Simulation summary

## Co$_3$O$_6$Y [C2/m], vanadium-for-cobalt substitution, Wyckoff position 4h (0, 0.17, 0.5)
r²SCAN with HSE06 band edges results
zero-phonon energy for hole capture at a centre of charge 0: 2.36 eV
d$_{FC}$ (hole capture, initial charge state 0): 0.46 eV
mean phonon energy of the q → q + 1 hole-capture transition with q = 0: 56 meV
S (Huang–Rhys, lower bound) for h⁺ capture at q = 0: 8.2
classical barrier height E$_b$ for nonradiative h⁺ capture at q = 0: 1.99 eV
PL band maximum ħω_max for radiative capture of a VBM hole in charge state 0: 1.91 eV